Calculated properties

* Ca2Pt3Al in R-3m: r²SCAN volume of the unit cell (hexagonal axes, Z = 3) 332.5 Å³
* InTe in Fm-3m: LDA unit cell volume 229.3 Å³, number of atoms in the cell 8
* Li4GdLuIn2 in P4/mmm: r²SCAN volume of the unit cell 158.2 Å³, number of formula units Z 1
* Lu$_{2}$TaO$_{5}$(OH) in Pc: HSE06 volume of the unit cell (20 atoms) 229.4 Å³
* cubic CsO$_{4}$Cl: PET-OMat-S (machine-learned potential) conventional cell volume 529.6 Å³, number of formula units Z 4
* Cs2KGaAs2 in Ibam: r²SCAN+rVV10 cell volume V 812.4 Å³, number of atoms in the cell 24
* Fe$_{3}$Co$_{3}$Si$_{2}$ in R3m: r²SCAN+rVV10 unit-cell volume (hexagonal axes) 258.5 Å³, number of atoms in the cell 24
* V$_{3}$(PO$_{4}$)$_{4}$ in P2$_{1}$/c: r²SCAN+U unit-cell volume 576.4 Å³, number of formula units Z 2
* HfNb$_{7}$N$_{8}$ in Cmmm: GGA-PBEsol unit cell volume 339.4 Å³, number of formula units Z 2
* GaTaMoO$_{6}$ in P4$_{2}$nm: r²SCAN volume of the conventional unit cell (18 atoms) 195.5 Å³
* Sb$_{2}$ScFeO$_{6}$ in R3m: LDA (remark: not the ground state) cell volume V (hexagonal axes) 398.4 Å³, number of atoms in the cell 30
* SrMg$_{3}$Cd$_{2}$ in P6/mmm: GGA-PBEsol cell volume (Z = 1) 152.8 Å³, volume per atom 25.46 Å³
* Cd$_{2}$Zn$_{3}$Se$_{2}$Te$_{3}$ in Cm: Stillinger-Weber (force field) volume of the unit cell (20 atoms) 560.7 Å³, volume per atom 28.03 Å³
* V$_{2}$NiRu$_{7}$Si$_{6}$ in Fmm2: GGA-PBEsol cell volume V (64 atoms) 790.9 Å³
* Ba$_{2}$Cu$_{2}$HfSe$_{5}$ in C2/m: GGA-PBEsol cell volume V (20 atoms) 478.4 Å³
* Li$_{6}$Ca$_{3}$Sn$_{5}$ in Immm: r²SCAN cell volume (Z = 2) 646.0 Å³
* HoPtBi in F-43m: SevenNet-l3i5 (machine-learned potential) volume of the conventional unit cell (12 atoms) 304.6 Å³
* Ba$_{2}$ZnMoO$_{6}$ in Fm-3m: r²SCAN+U cell volume V (40 atoms) 533.6 Å³
* BeAuAlO$_{3}$ in R3m: r²SCAN volume of the unit cell (hexagonal axes) 173.9 Å³, number of formula units Z 3
* BiSb$_{3}$S$_{2}$Se$_{4}$ in Pm: rVV10 unit-cell volume (Z = 1) 276.2 Å³
* Eu$_{2}$AgCuSb$_{2}$ in P-6m2: MACE-MPA-0 (machine-learned potential) unit cell volume 155.9 Å³, number of formula units Z 1
* Cs$_{2}$NaScH$_{6}$ in Fm-3m: r²SCAN+D3(BJ) unit-cell volume 710.6 Å³, number of atoms in the cell 40
* Ni2In in Fd-3m: mBEEF volume of the unit cell (Z = 8) 322.8 Å³, volume per atom 13.45 Å³
* B$_{2}$SbAs in P-4m2: LDA conventional cell volume (Z = 1) 62.59 Å³
* ZrNi2 in Fd-3m: PET-OMat-S (machine-learned potential) cell volume V (24 atoms) 335.0 Å³, volume per atom 13.96 Å³
* Li$_{3}$BiSe$_{4}$ in I-42m: r²SCAN volume of the conventional unit cell (16 atoms) 414.4 Å³
* Fe$_{3}$ZnSn$_{2}$ in P6/mmm: r²SCAN unit-cell volume (Z = 1) 103.9 Å³
* Mg$_{2}$CdZn$_{2}$Se$_{5}$ in Imm2: HSEsol volume of the unit cell 496.0 Å³, number of atoms in the cell 20
* Na3AlTe3 in Cmce: r²SCAN+rVV10 unit cell volume 1832 Å³, number of formula units Z 8, volume per atom 32.72 Å³
* SrZrC$_{4}$ in C2/m: GGA-PBEsol cell volume (12 atoms) 164.5 Å³
* cubic LaScO$_{3}$: GGA-PBE cell volume 67.70 Å³, number of formula units Z 1
* Pt$_{3}$Ga$_{2}$GeSi$_{3}$ in Imm2: r²SCAN volume of the conventional unit cell 300.6 Å³, number of atoms in the cell 18